Computed values

lead zinc sulfide (PbZnS2) (P-4m2) / r2SCAN / unit cell volume 105.7 Å³ / number of formula units Z 1 / volume per atom 26.42 Å³
Ag4OSe (P4mm) / r2SCAN+D3(BJ) (remark: doubtful: it relaxed to a cell whose proportions differ from the given one's by over 8%) / unit cell volume 121.7 Å³ / number of atoms in the cell 6 / volume per atom 20.28 Å³
silver copper aluminum telluride (AgCuAl2Te4) (I-4) / r2SCAN / unit cell volume (Z = 2) 464.2 Å³ / volume per atom 29.01 Å³
Sr2CuTeO6 (I4/m) / r2SCAN+U / unit cell volume 251.2 Å³ / number of formula units Z 2 / volume per atom 12.56 Å³
V2SiMoC4 (P3m1) / PET-OMat-S (machine-learned potential) / unit cell volume (8 atoms) 92.93 Å³
thallium aluminum selenide (Tl3AlSe4) (I-42m) / r2SCAN+rVV10 / unit cell volume (Z = 2) 435.5 Å³ / volume per atom 27.22 Å³
tantalum molybdenum nitride (Ta2MoN3) (Pmc21) / r2SCAN / unit cell volume 134.3 Å³ / number of atoms in the cell 12
copper beryllium oxide (CuBeO2) (Pna21) / r2SCAN+U / unit cell volume 140.3 Å³ / number of atoms in the cell 16
ordered Mg0.5Cd0.5Te (P-4m2) / SG4 / unit cell volume 134.9 Å³ / number of atoms in the cell 4
HfPtZn (Cmcm) / PET-MAD-S 1.6 (machine-learned potential) / unit cell volume 204.7 Å³ / number of atoms in the cell 12
hafnium tantalum niobium nitride (HfTa2Nb2N5) (R-3m) / vdW-DF-cx / unit cell volume (hexagonal axes, Z = 3) 325.2 Å³ / volume per atom 10.84 Å³
indium tin iodide (InSnI3) (R3c) / r2SCAN / unit cell volume (hexagonal axes, 30 atoms) 1370 Å³
cadmium manganese sulfide (CdMn5S6) (C2/m) / PBE (remark: not the ground state) / unit cell volume 422.3 Å³ / number of atoms in the cell 24
beta-chromium phosphate / PBE / unit cell volume 254.9 Å³ / number of formula units Z 4 / volume per atom 10.62 Å³
barium silver scandium telluride (BaAgScTe3) (Cmcm) / r2SCANh / unit cell volume 741.6 Å³ / number of formula units Z 4
bismuth telluride (Bi8Te9) (R-3m) / PET-MAD-S 1.6+D3(BJ) (machine-learned potential) / unit cell volume (hexagonal axes, Z = 3) 1779 Å³